DFT results

At the DFT-r2SCAN level, a free-standing 2D crystal of ScSnSbS₄ shows a hole mass (harmonic mean over directions) of 0.336 m_e.
At the RPBE level, Al2AsSb in P-4m2 (at 3 GPa) shows a hole mass (harmonic mean over directions) of 0.219 m_e.
At the DFT-PBE level, NaTlZn₂F₆ in Pmm2 (5 GPa) (remark: doubtful) shows a hole mass (harmonic mean over directions) of 1.512 m_e.
According to WC, In₂GaP₃ in I4̄m2 ((110)-plane biaxial strain: -3%, cell clamped out of plane) has a hole mass (harmonic mean over directions) of 0.177 m_e.